Compound, Symmetry, Functional, Mean atomic volume [Å³/atom]
Ce4WO10, "I4/m, tetragonal", r²SCAN+U, 12.7